crystal & space group & functional & result \\
\hline
Ti4PbSiN2 & P2/m, monoclinic & DFT (r2SCAN) & unit cell volume 110.9 Å³; number of formula units Z 1 \\
Co2Ni4Al9 & R3, rhombohedral & DFT (r2SCAN) & volume of the conventional unit cell (hexagonal axes, Z = 3) 604.3 Å³; volume per atom 13.43 Å³ \\